{"formula": "Ta5TiSi8", "sg": "Amm2", "xc": "DFT-PBEsol", "atomic volume [Å^3/atom]": 14.9}
{"formula": "Sn₂InPt₂RuY₃", "sg": "Amm2", "xc": "DFT-r2SCAN", "stiffness coefficient c11 [GPa]": 123, "stiffness coefficient c12 [GPa]": 100, "stiffness coefficient c13 [GPa]": 97.5, "stiffness coefficient c22 [GPa]": 175, "stiffness coefficient c23 [GPa]": 79.9, "stiffness coefficient c33 [GPa]": 180}
{"formula": "Os₃Ru/a-Al₂O₃ interface", "xc": "DFT-r2SCAN", "remark": "a learned potential made the glass", "separated-electrode WF [eV]": 4.704, "unrelaxed W_ad [J/m²]": 1.635}
{"formula": "C₂₆H₃₆MnN₂O₁₄", "sg": "P-1", "xc": "r2SCAN+rVV10", "E_f [eV atom⁻¹]": -0.49}
{"formula": "AuCu₂Ni", "sg": "Pmmm", "xc": "DFT-r2SCAN", "ρ × λ (worst axis) [×10⁻¹⁶ Ω m²]": 11.1}
{"formula": "LaTiO2N", "sg": "I212121", "case": "(100) surface", "xc": "DFT-r2SCAN", "surface energy γ [J/m²]": 1.44}
{"formula": "pyrochlore Ti₂Tb₂O₇", "xc": "DFT-r2SCAN", "K/G": 1.86, "longitudinal wave velocity [km/s]": 7.27, "transverse wave speed c_T [km/s]": 4.07, "Debye-averaged speed of sound [km/s]": 4.53, "Debye temperature [K]": 593, "minimal lattice thermal conductivity (k_min) [W/(m·K)]": 1.7}
{"formula": "Bi₂Sr₂O₂S₃", "sg": "C2/m", "case": "oxygen-site vacancy (VO), at the defect's most favorable μ limit", "xc": "r2SCAN with HSE06 band edges", "defect formation energy of the +2 charge state for E_F at the valence band edge [eV]": -0.47, "defect formation energy of the +1 charge state for E_F at the valence band edge [eV]": 0.61}
{"formula": "Zn₄HfSr", "sg": "P6/mmm", "xc": "DFT-r2SCAN", "ε′(633 nm)": 3.0, "imaginary part of the dielectric function at 633 nm": 18}
{"formula": "RuCoBiO₆", "sg": "P312", "xc": "r2SCAN+U", "rms vibrational amplitude of bismuth in the c direction at 298 K [Å]": 0.072, "Bi RMS displacement ⊥ c at 298 K [Å]": 0.074, "rms vibrational amplitude of cobalt in the c direction at 298 K [Å]": 0.068, "Co RMS displacement ⊥ c at 298 K [Å]": 0.055, "rms vibrational amplitude of ruthenium in the c direction at 298 K [Å]": 0.066, "Ru RMS displacement ⊥ c at 298 K [Å]": 0.054}
{"formula": "C₂O₂N₂Br₂", "sg": "P2₁2₁2₁", "xc": "r2SCAN+rVV10", "average volume of carbon atoms by Bader partitioning [Å^3]": 7.9, "average volume of oxygen atoms by Bader partitioning [Å^3]": 14.9, "average volume of nitrogen atoms by Bader partitioning [Å^3]": 11.3, "average volume of bromine atoms by Bader partitioning [Å^3]": 35.9}
{"formula": "gunningite (ZnSO₄·H₂O)", "case": "n-type conduction", "xc": "r2SCAN+SOC", "(PF/τ)_max (300 K) [×10¹⁰ W/(m K² s)]": 2.9, "(PF/τ)_max (600 K) [×10¹⁰ W/(m K² s)]": 8.2, "(PF/τ)_max (900 K) [×10¹⁰ W/(m K² s)]": 15}
{"formula": "BaMnPtO6", "sg": "P312", "xc": "DFT-r2SCAN", "computed bandgap energy [eV]": 0.33}
{"formula": "Sc2CoAuGa4", "sg": "Amm2", "xc": "DFT-r2SCAN", "stiffness coefficient c44 [GPa]": 45.0, "stiffness coefficient c55 [GPa]": 70.2, "stiffness coefficient c66 [GPa]": 93.0}
{"formula": "beta-BiFeO3", "sg": "Pnma", "xc": "r2SCAN+rVV10", "density [g/cm³]": 8.78, "E_compound − E_competing phases [meV atom⁻¹]": 16, "cohesive energy (E_coh) [eV atom⁻¹]": 4.73, "experiment": "BiFeO3 (rhombohedral R3c): density = 8.33 g/cm³ (powder, X-ray density, XRD Rietveld)"}
{"formula": "CeB₆", "sg": "Pm-3m", "xc": "PBE+D3", "unit-cell edge length a [Å]": 4.084, "experiment": "a = 4.138 Å (cubic)"}
{"formula": "AlAgPd₆", "sg": "P4/mmm", "xc": "DFT-r2SCAN", "ε′(633 nm)": -9.2, "imaginary part of the dielectric function at 633 nm": 18}
{"formula": "Ga₂Al₂Sb₃As", "sg": "P3m1", "xc": "DFT (LDA)", "atomic volume [Å^3/atom]": 26.7}
{"formula": "In₅Rh₆Mn", "sg": "Cmmm", "xc": "DFT-r2SCAN", "d ln μ/d ln V of the magnetic moment μ": 0.23}
{"formula": "N", "sg": "R-3c", "xc": "r2SCAN+rVV10", "energy separation between the two highest valence bands [eV]": 0.01}
{"formula": "CdCu₂SiSeS₃", "sg": "Cm", "xc": "DFT-r2SCAN", "mass-specific isochoric heat capacity at 298 K [J g⁻¹ K⁻¹]": 0.404}
{"formula": "BiY₄As₃", "sg": "P6₃/mmc", "xc": "r2SCAN+rVV10", "volume-specific absorption cross-section σ_abs/V of a small sphere in H₂O (400–700 nm) [μm²/μm³]": 12, "volume-specific absorption cross-section σ_abs/V of a small sphere in H₂O (700–1350 nm) [μm²/μm³]": 6.0}
{"formula": "PbPuF6", "sg": "R-3m", "xc": "DFT-r2SCAN", "magnetic polarization J [T]": 0.24}
{"formula": "Co₄MnMo", "sg": "F-43m", "xc": "DFT-r2SCAN", "N(E_F) [per eV per atom]": 0.92}
{"formula": "CaC2-type CeC₂", "xc": "DFT-r2SCAN", "E_f [eV atom⁻¹]": -0.31, "experiment": "formation enthalpy = -97.1 kJ/mol (tetragonal, 298 K)"}
{"formula": "PtScGe", "sg": "P-62m", "xc": "DFT-r2SCAN", "450 nm reflectance [%]": 52, "550 nm reflectance [%]": 47, "633 nm reflectance [%]": 46, "650 nm reflectance [%]": 47}
{"formula": "spinel Sc₂MgS₄", "case": "interstitial scandium (Scᵢ)", "xc": "r2SCAN with HSE06 band edges", "remark": "further charges may be stable", "ZPL for capture of a valence-band hole (initial charge state +2) [eV]": 1.75, "reorganization energy for hole capture by the q = +2 defect [eV]": 0.30, "average phonon energy for hole capture in charge state +2 [meV]": 40, "lower bound to the Huang-Rhys S factor for hole capture at a centre in charge state +2": 7.5, "classical hole capture barrier (q = +2) [eV]": 1.78, "emission maximum assuming radiative hole capture by a center of charge +2 [eV]": 1.45}
{"formula": "Nb₂P₄O₁₅", "sg": "P-1", "xc": "r2SCAN shifted to the HSE06 gap", "long-wavelength index of refraction": 1.68, "high-frequency dielectric constant": 2.83, "index of refraction n for 589 nm light": 1.71, "Δn (long-wavelength limit)": 0.059, "Δn at 589 nm": 0.062, "Abbe number": 42}
{"formula": "In₂Pt₃PdTe₆", "sg": "P-3m1", "xc": "r2SCAN+rVV10", "main component V_zz of the EFG tensor at Pd [×10²¹ V/m²]": 1.69, "EFG asymmetry (Pd)": 0.00, "Pd quadrupolar coupling constant C_Q (absolute value) [MHz]": 26.9, "Pd NQR frequency ν_NQR (highest line) [MHz]": 8.07, "main component V_zz of the EFG tensor at In [×10²¹ V/m²]": -3.08, "EFG asymmetry (In)": 0.00}
{"formula": "FeInNAs", "sg": "R3m", "xc": "TASK", "remark": "doubtful", "spin polarisation near the Fermi level [%]": -19.66}
{"formula": "CuAl5Se8", "sg": "F-43m", "xc": "DFT-r2SCAN", "electron density-of-states effective mass [m0]": 0.17, "N_C (300 K) [cm⁻³]": 1.8e+18, "E_CB2 − E_CB1 [eV]": 0.13, "hole effective mass m_h* [m0]": 1.1, "m*_DOS,h [m0]": 6.5, "effective DOS N_v (T = 300 K) [cm⁻³]": 4.2e+20}
{"formula": "SrTiSi3O9", "sg": "P-6c2", "xc": "DFT-r2SCAN", "remark": "signs depend on the cell's orientation", "piezoelectric charge coefficient d22 [pC/N]": -0.6}